At the HSE level, Li substituting for Au (next to 5 Au, 4 Ca and 1 Sc) in CaScAu4 (P4/mmm) (1 in 16) shows a substitution energy E_sub of 0.36 eV.
At the PET-OMat-S (machine-learned potential) level, zirconium substituting for titanium (14-fold site) in Ti3MnRh2 (P4/mmm, #123) (site fraction 1/12) shows a substitution energy E_sub of 0.47 eV.